crystal & symmetry & functional & remark & result \\
\hline
C$_{17}$H$_{18}$N$_{4}$S & P$\bar{1}$ & r2SCAN+rVV10 & - & conventional cell volume 761.6 Å³; number of atoms in the cell 80 \\
AlGaPbTe$_{4}$ & P4/nbm & DFT-PBEsol & - & conventional cell volume (Z = 2) 432.0 Å³; volume per atom 30.86 Å³ \\
YTbCl$_{6}$ & P$\bar{6}$ & vdW-DF-cx & - & conventional cell volume (Z = 1) 184.6 Å³ \\
Ir$_{6}$AgNi & P4/mmm & optB88-vdW & - & cell volume V (Z = 1) 116.9 Å³; volume per atom 14.61 Å³ \\
M-fergusonite NbSmO$_{4}$ & - & MACE-MPA-0 (machine-learned potential) & - & unit cell volume 322.2 Å³; number of atoms in the cell 24 \\
Rh$_{4}$VTi$_{3}$ & I4/mmm & DFT (r2SCAN) & doubtful & unit-cell volume 232.4 Å³; number of atoms in the cell 16; volume per atom 14.53 Å³ \\
TiBiO3 & R-3c & DFT-PBEsol & - & unit-cell volume (hexagonal axes, 30 atoms) 357.6 Å³ \\
Lu2ScSn3O6 & C2/m & HISS & - & conventional cell volume 380.8 Å³; number of atoms in the cell 24; volume per atom 15.87 Å³ \\